Task: estimate the r²SCAN result for the Mg3Nb6O11 (01-11) surface (space group P-3m1, #164) (outermost layer Mg, subsurface Nb).
Answer: vacuum work function 1.95 eV

Task: estimate the r²SCAN result for a-Y0.7Hf0.3O1.41N0.16 on 4H-SiC (remark: a learned potential made the glass).
Answer: mass density of the insulator 6.248 g/cc and high-frequency dielectric constant of the insulator 4.072

Task: estimate the r2SCAN+U result for NiO (space group Fm-3m) (remark: without scattering by spins).
Answer: a-axis lattice thermal conductivity κ_lat at 300 K (r2SCAN+U, phonon BTE) 41.94 W/(m·K), lattice contribution to the thermal conductivity along b at 300 K (Peierls–Boltzmann equation, r2SCAN with a Hubbard U correction) 41.94 W/(m·K), c-axis lattice thermal conductivity at 300 K from the Boltzmann transport equation with r2SCAN+U 41.94 W/(m·K), lattice thermal conductivity along the most conductive direction at 300 K (BTE, r2SCAN+U) 41.94 W/(m·K) and average κL at 300 K without isotope scattering (r2SCAN+U, phonon BTE) 43.62 W/(m·K)
As measured, it has a thermal conductivity of 0.4 W/(cm K) (273 K) and a thermal conductivity of 0.37 W/(cm K) (single crystal, 310 K).

Task: estimate the r2SCAN shifted to the HSE06 gap+SOC result for BiIrP (space group P21/c, #14).
Answer: computed offset of the absorption onset above the band gap 0.08 eV, absorption threshold for vertical transitions at α = 10 μm⁻¹ 1.09 eV, direct-transition absorption coefficient α(589 nm) 43 per μm and η_max of an ideal 0.5 μm thick solar cell (direct transitions only) 12.2 %

Task: estimate the r²SCAN result for FrLiO4S (space group Pnma, #62).
Answer: average volume per atom 16.7 Å³ per atom

Q: What does r²SCAN give for Zr3Ru3Ge2B (space group P-62m)?
A: The volume-normalised absorption cross-section of a small spherical particle in water over 400–700 nm is 9.9 μm²/μm³ and the volume-normalised absorption cross-section of a small spherical particle in water over 700–1350 nm is 3.5 μm²/μm³.

Task: estimate the PET-OMat-S (machine-learned potential) result for Cd3In4 (space group R-3m, #166) (remark: doubtful: it relaxed to a cell whose proportions differ from the given one's by over 8%; without LO-TO splitting).
Answer: maximum zone-center phonon frequency (no LO-TO splitting) 102 1/cm

Task: estimate the r²SCAN result for Ba6AuIn (space group R-3).
Answer: number of electrons per f.u. not assigned to any atom 0.08

Q: What does r²SCAN give for Ca2O4Zr (space group Pbam, #55) (remark: without LO-TO splitting)?
A: The maximum zone-center phonon frequency (no LO-TO splitting) is 652 1/cm.

Q: What does PBE0@PBE give for Mg2Cd3ZnO6 (space group P2/m)?
A: The computed energy gap is 2.21 eV.

Task: estimate the r2SCAN+D3(BJ) result for C7H3ClN2O2 (space group P-1, #2) (under 1.5 GPa pressure) (remark: doubtful).
Answer: directional harmonic mean hole mass ⟨1/mh*⟩⁻¹ 3.832 m_0

Task: estimate the r²SCAN result for CaMn6P4 (space group P-6m2, #187).
Answer: elastic stiffness C11 160 GPa, elastic stiffness C12 13.5 GPa, elastic stiffness C13 27.1 GPa, elastic stiffness C33 127 GPa and elastic stiffness C44 62.9 GPa